Computed values

r2SCAN with spin–orbit coupling run on Ba2Ca2BiSbO (I4mm, #107), electrons (remark: The undoped crystal's own electrons and holes change the coefficient by 10 μV/K or more up to 10¹⁸ per cm³ at 600 K and up to 10¹⁹ at 900 K, and the second set's often at heavier doping and lower temperature too. Those values hang on the gap, and on giving electrons and holes the same relaxation time. r2SCAN usually makes a gap too narrow. HSE06 gives these bands a gap of 0.39 eV) finished: S (600 K, doping 1e+18 cm⁻³) = -128 μV K⁻¹, S (600 K, doping 1e+19 cm⁻³) = -207 μV K⁻¹, S (600 K, doping 1e+20 cm⁻³) = -83 μV K⁻¹
HSE06 with spin–orbit coupling run on alpha-MoO3, holes finished: S (600 K, doping 1e+18 cm⁻³) = 734 μV K⁻¹, S (600 K, doping 1e+19 cm⁻³) = 536 μV K⁻¹, S (600 K, doping 1e+20 cm⁻³) = 338 μV K⁻¹, S (600 K, doping 1e+21 cm⁻³) = 146 μV K⁻¹
r2SCAN with spin–orbit coupling run on CaMgP2O7 (P-1), electrons finished: S (600 K, doping 1e+18 cm⁻³) = -495 μV K⁻¹, S (600 K, doping 1e+19 cm⁻³) = -299 μV K⁻¹, S (600 K, doping 1e+20 cm⁻³) = -125 μV K⁻¹
HSE06 with spin–orbit coupling run on RhAsO4 (I4_1md, #109), holes finished: S (600 K, doping 1e+18 cm⁻³) = 794 μV K⁻¹, S (600 K, doping 1e+19 cm⁻³) = 596 μV K⁻¹, S (600 K, doping 1e+20 cm⁻³) = 398 μV K⁻¹, S (600 K, doping 1e+21 cm⁻³) = 207 μV K⁻¹
r2SCAN with spin–orbit coupling run on Na2U2SiO8F2 (I4_1/amd, #141), holes finished: S (600 K, doping 1e+18 cm⁻³) = 664 μV K⁻¹, S (600 K, doping 1e+19 cm⁻³) = 466 μV K⁻¹, S (600 K, doping 1e+20 cm⁻³) = 271 μV K⁻¹, S (600 K, doping 1e+21 cm⁻³) = 98 μV K⁻¹
HSE06 with spin–orbit coupling run on InGa5As4 (R3m), electrons finished: S (600 K, doping 1e+19 cm⁻³) = -1 μV K⁻¹, S (600 K, doping 1e+20 cm⁻³) = -1 μV K⁻¹, S (600 K, doping 1e+21 cm⁻³) = -4 μV K⁻¹
r2SCAN with spin–orbit coupling run on SrP2 (P21/c), holes (remark: The undoped crystal's own electrons and holes change the coefficient by 10 μV/K or more up to 10¹⁸ per cm³ at 900 K, and the second set's often at heavier doping and lower temperature too. Those values hang on the gap, and on giving electrons and holes the same relaxation time. r2SCAN usually makes a gap too narrow. HSE06 gives these bands a gap of 1.44 eV) finished: S (600 K, doping 1e+18 cm⁻³) = 619 μV K⁻¹, S (600 K, doping 1e+19 cm⁻³) = 422 μV K⁻¹, S (600 K, doping 1e+20 cm⁻³) = 230 μV K⁻¹, S (600 K, doping 1e+21 cm⁻³) = 89 μV K⁻¹
HSE06 with spin–orbit coupling run on TlHg5Cl11 (C2/m, #12), holes finished: S (600 K, doping 1e+18 cm⁻³) = 670 μV K⁻¹, S (600 K, doping 1e+19 cm⁻³) = 472 μV K⁻¹, S (600 K, doping 1e+20 cm⁻³) = 271 μV K⁻¹
r2SCAN with spin–orbit coupling run on La4Te3S4 (C2/m), electrons finished: S (600 K, doping 1e+18 cm⁻³) = -697 μV K⁻¹, S (600 K, doping 1e+19 cm⁻³) = -499 μV K⁻¹, S (600 K, doping 1e+20 cm⁻³) = -300 μV K⁻¹, S (600 K, doping 1e+21 cm⁻³) = -94 μV K⁻¹
HSE06 with spin–orbit coupling run on Mg2SeS (P-4m2, #115), electrons finished: S (600 K, doping 1e+18 cm⁻³) = -410 μV K⁻¹, S (600 K, doping 1e+19 cm⁻³) = -219 μV K⁻¹, S (600 K, doping 1e+20 cm⁻³) = -77 μV K⁻¹
HSE06 with spin–orbit coupling run on Pb2Te3 (C2/c, #15), electrons finished: S (600 K, doping 1e+18 cm⁻³) = -244 μV K⁻¹, S (600 K, doping 1e+19 cm⁻³) = -338 μV K⁻¹, S (600 K, doping 1e+20 cm⁻³) = -168 μV K⁻¹, S (600 K, doping 1e+21 cm⁻³) = -59 μV K⁻¹
HSE06 with spin–orbit coupling run on ScB3O6 (C2, #5), electrons finished: S (600 K, doping 1e+18 cm⁻³) = -714 μV K⁻¹, S (600 K, doping 1e+19 cm⁻³) = -516 μV K⁻¹, S (600 K, doping 1e+20 cm⁻³) = -318 μV K⁻¹, S (600 K, doping 1e+21 cm⁻³) = -127 μV K⁻¹
HSE06 with spin–orbit coupling run on RbZn4(BO3)3 (P2/c, #13), holes finished: S (600 K, doping 1e+18 cm⁻³) = 775 μV K⁻¹, S (600 K, doping 1e+19 cm⁻³) = 576 μV K⁻¹, S (600 K, doping 1e+20 cm⁻³) = 378 μV K⁻¹, S (600 K, doping 1e+21 cm⁻³) = 174 μV K⁻¹
r2SCAN with spin–orbit coupling run on SrAgAs (P63/mmc), holes (remark: The undoped crystal's own electrons and holes change the coefficient by 10 μV/K or more up to 10¹⁸ per cm³ at 300 K, up to 10¹⁹ at 600 K and up to 10¹⁹ at 900 K, and the second set's often at heavier doping and lower temperature too. Those values, of which some even have their sign reversed, hang on the gap, and on giving electrons and holes the same relaxation time. r2SCAN usually makes a gap too narrow. HSE06 gives these bands a gap of 0.32 eV) finished: S (600 K, doping 1e+18 cm⁻³) = -14 μV K⁻¹, S (600 K, doping 1e+19 cm⁻³) = 211 μV K⁻¹, S (600 K, doping 1e+20 cm⁻³) = 106 μV K⁻¹
r2SCAN with spin–orbit coupling run on Ba4Te3Se (Cmmm, #65), holes finished: S (600 K, doping 1e+18 cm⁻³) = 597 μV K⁻¹, S (600 K, doping 1e+19 cm⁻³) = 400 μV K⁻¹, S (600 K, doping 1e+20 cm⁻³) = 214 μV K⁻¹, S (600 K, doping 1e+21 cm⁻³) = 88 μV K⁻¹
HSE06 with spin–orbit coupling run on CsMgH3 (R-3m, #166), electrons finished: S (600 K, doping 1e+18 cm⁻³) = -459 μV K⁻¹, S (600 K, doping 1e+19 cm⁻³) = -265 μV K⁻¹, S (600 K, doping 1e+20 cm⁻³) = -100 μV K⁻¹
r2SCAN with spin–orbit coupling run on ScRuP (P-62m, #189), electrons (remark: The undoped crystal's own electrons and holes change the coefficient by 10 μV/K or more up to 10²¹ per cm³ at 300 K, up to 10²¹ at 600 K and up to 10²¹ at 900 K, and the second set's often at heavier doping and lower temperature too. Those values, of which some even have their sign reversed, hang on the overlap, and on giving electrons and holes the same relaxation time. r2SCAN can close a real gap. HSE06 gives these bands no gap) finished: S (600 K, doping 1e+18 cm⁻³) = -1 μV K⁻¹, S (600 K, doping 1e+19 cm⁻³) = -1 μV K⁻¹, S (600 K, doping 1e+20 cm⁻³) = -1 μV K⁻¹, S (600 K, doping 1e+21 cm⁻³) = 1 μV K⁻¹
r2SCAN with spin–orbit coupling run on CuScTe2 (R3m), electrons (remark: The undoped crystal's own electrons and holes change the coefficient by 10 μV/K or more up to 10²⁰ per cm³ at 300 K, up to 10²⁰ at 600 K and up to 10²¹ at 900 K, and the second set's often at heavier doping and lower temperature too. Those values hang on the overlap, and on giving electrons and holes the same relaxation time. r2SCAN can close a real gap. HSE06 gives these bands a gap of 0.40 eV) finished: S (600 K, doping 1e+18 cm⁻³) = -10 μV K⁻¹, S (600 K, doping 1e+19 cm⁻³) = -23 μV K⁻¹, S (600 K, doping 1e+20 cm⁻³) = -124 μV K⁻¹, S (600 K, doping 1e+21 cm⁻³) = -111 μV K⁻¹
HSE06 with spin–orbit coupling run on tetragonal PbTiO3 (P4mm, #99), holes finished: S (600 K, doping 1e+18 cm⁻³) = 573 μV K⁻¹, S (600 K, doping 1e+19 cm⁻³) = 376 μV K⁻¹, S (600 K, doping 1e+20 cm⁻³) = 188 μV K⁻¹, S (600 K, doping 1e+21 cm⁻³) = 58 μV K⁻¹
r2SCAN with spin–orbit coupling run on parakeldyshite (Na2ZrSi2O7) (P-1, #2), electrons finished: S (600 K, doping 1e+18 cm⁻³) = -611 μV K⁻¹, S (600 K, doping 1e+19 cm⁻³) = -414 μV K⁻¹, S (600 K, doping 1e+20 cm⁻³) = -229 μV K⁻¹, S (600 K, doping 1e+21 cm⁻³) = -94 μV K⁻¹
r2SCAN with spin–orbit coupling run on BaZnOTe (P6_3mc, #186), holes finished: S (600 K, doping 1e+18 cm⁻³) = 528 μV K⁻¹, S (600 K, doping 1e+19 cm⁻³) = 332 μV K⁻¹, S (600 K, doping 1e+20 cm⁻³) = 152 μV K⁻¹, S (600 K, doping 1e+21 cm⁻³) = 51 μV K⁻¹
r2SCAN with spin–orbit coupling run on Sr2ZnBiP (P2_1/m, #11), electrons (remark: The undoped crystal's own electrons and holes change the coefficient by 10 μV/K or more up to 10¹⁹ per cm³ at 600 K and up to 10¹⁹ at 900 K, and the second set's often at heavier doping and lower temperature too. Those values, of which some even have their sign reversed, hang on the gap, and on giving electrons and holes the same relaxation time. r2SCAN usually makes a gap too narrow) finished: S (600 K, doping 1e+18 cm⁻³) = -119 μV K⁻¹, S (600 K, doping 1e+19 cm⁻³) = -446 μV K⁻¹, S (600 K, doping 1e+20 cm⁻³) = -266 μV K⁻¹, S (600 K, doping 1e+21 cm⁻³) = -101 μV K⁻¹
HSE06 with spin–orbit coupling run on Ag2Bi2O2SeS (P4mm, #99), holes finished: S (600 K, doping 1e+18 cm⁻³) = 664 μV K⁻¹, S (600 K, doping 1e+19 cm⁻³) = 468 μV K⁻¹, S (600 K, doping 1e+20 cm⁻³) = 280 μV K⁻¹, S (600 K, doping 1e+21 cm⁻³) = 132 μV K⁻¹
r2SCAN with spin–orbit coupling run on PN2H (P2_12_12_1, #19), electrons finished: S (600 K, doping 1e+18 cm⁻³) = -662 μV K⁻¹, S (600 K, doping 1e+19 cm⁻³) = -465 μV K⁻¹, S (600 K, doping 1e+20 cm⁻³) = -274 μV K⁻¹, S (600 K, doping 1e+21 cm⁻³) = -104 μV K⁻¹
r2SCAN with spin–orbit coupling run on Na2CrO4 (Cmcm), holes finished: S (600 K, doping 1e+18 cm⁻³) = 784 μV K⁻¹, S (600 K, doping 1e+19 cm⁻³) = 586 μV K⁻¹, S (600 K, doping 1e+20 cm⁻³) = 389 μV K⁻¹, S (600 K, doping 1e+21 cm⁻³) = 203 μV K⁻¹
r2SCAN with spin–orbit coupling run on BiAlBr6 (P-1, #2), electrons finished: S (600 K, doping 1e+18 cm⁻³) = -666 μV K⁻¹, S (600 K, doping 1e+19 cm⁻³) = -467 μV K⁻¹, S (600 K, doping 1e+20 cm⁻³) = -269 μV K⁻¹, S (600 K, doping 1e+21 cm⁻³) = -62 μV K⁻¹
r2SCAN with spin–orbit coupling run on NH4CsF2 (Pnma, #62), holes (remark: The holes are so heavy that they may hop rather than move in bands, which the calculation assumes) finished: S (600 K, doping 1e+18 cm⁻³) = 834 μV K⁻¹, S (600 K, doping 1e+19 cm⁻³) = 636 μV K⁻¹, S (600 K, doping 1e+20 cm⁻³) = 438 μV K⁻¹, S (600 K, doping 1e+21 cm⁻³) = 244 μV K⁻¹
HSE06 with spin–orbit coupling run on KAs4O6I (P6/mmm), electrons finished: S (600 K, doping 1e+18 cm⁻³) = -611 μV K⁻¹, S (600 K, doping 1e+19 cm⁻³) = -415 μV K⁻¹, S (600 K, doping 1e+20 cm⁻³) = -231 μV K⁻¹, S (600 K, doping 1e+21 cm⁻³) = -87 μV K⁻¹
HSE06 with spin–orbit coupling run on SrZn(CO3)2 (R-3, #148), holes finished: S (600 K, doping 1e+18 cm⁻³) = 822 μV K⁻¹, S (600 K, doping 1e+19 cm⁻³) = 624 μV K⁻¹, S (600 K, doping 1e+20 cm⁻³) = 425 μV K⁻¹, S (600 K, doping 1e+21 cm⁻³) = 230 μV K⁻¹
HSE06 with spin–orbit coupling run on MgSiF6 (R-3, #148), holes (remark: The holes are so heavy that they may hop rather than move in bands, which the calculation assumes) finished: S (600 K, doping 1e+18 cm⁻³) = 912 μV K⁻¹, S (600 K, doping 1e+19 cm⁻³) = 713 μV K⁻¹, S (600 K, doping 1e+20 cm⁻³) = 515 μV K⁻¹, S (600 K, doping 1e+21 cm⁻³) = 316 μV K⁻¹
r2SCAN with spin–orbit coupling run on Ba2TiO4 (I4/mmm, #139), electrons finished: S (600 K, doping 1e+18 cm⁻³) = -606 μV K⁻¹, S (600 K, doping 1e+19 cm⁻³) = -408 μV K⁻¹, S (600 K, doping 1e+20 cm⁻³) = -210 μV K⁻¹, S (600 K, doping 1e+21 cm⁻³) = -44 μV K⁻¹
r2SCAN with spin–orbit coupling run on BaSr2As2 (P-3m1, #164), electrons finished: S (600 K, doping 1e+18 cm⁻³) = -653 μV K⁻¹, S (600 K, doping 1e+19 cm⁻³) = -456 μV K⁻¹, S (600 K, doping 1e+20 cm⁻³) = -263 μV K⁻¹, S (600 K, doping 1e+21 cm⁻³) = -104 μV K⁻¹